SevenNet-0 (machine-learned potential) predicts that Ru4Ni (Immm) has a cell volume (Z = 2) of 132.5 Å³.